First-principles data

r2SCAN+rVV10 predicts that C₁₀H₈Dy₂N₄O₁₄S in C2/c (remark: 4f levels left out) has a calculated smallest direct band-gap energy Eg,dir of 3.65 eV.

r2SCAN+rVV10 gives ordered AgGaTe₁.₅S₀.₅ in C2 a calculated smallest direct band-gap energy Eg,dir of 0.94 eV and a calculated E_gap with SO coupling of 0.83 eV.